Computed values

Formula  Space group  Method  Result
Mg3Y3PtSi2  P-62m  PET-OMat-S (machine-learned potential)  unit cell volume (Z = 1) 192.6 Å³
Fe4Co3Ni  I4/mmm  PBEsol  unit cell volume 175.6 Å³; number of formula units Z 2
Hf7SiC2N2  Pmm2  r²SCAN  unit cell volume (Z = 1) 186.3 Å³
Mg2Nb2O7  C2/m  r²SCAN  unit cell volume (22 atoms) 295.7 Å³; volume per atom 13.44 Å³
Na4PbSi2Se6  C2  r2SCAN+rVV10  unit cell volume 641.9 Å³; number of atoms in the cell 26
ScPd12In3  P4/mmm  r²SCAN  unit cell volume 254.7 Å³; number of atoms in the cell 16
Ti6IrCo  I4/mmm  MACE-MPA-0 (machine-learned potential)  unit cell volume 249.5 Å³; number of atoms in the cell 16; volume per atom 15.59 Å³
Sc3Sb  Pm-3n  r2SCAN+D3(BJ)  unit cell volume 178.2 Å³; number of atoms in the cell 8; volume per atom 22.27 Å³
CdHg2Cu2Te5  R3m  PBEsol  unit cell volume (hexagonal axes, Z = 3) 893.7 Å³
Sc12AlSn3  P4/mmm  BEEF-vdW  unit cell volume 360.9 Å³; number of atoms in the cell 16; volume per atom 22.55 Å³
CoCu2Al8  C2/m  r²SCAN  unit cell volume 324.3 Å³; number of atoms in the cell 22; volume per atom 14.74 Å³
MoAg  Pm-3m  LDA  unit cell volume (2 atoms) 31.35 Å³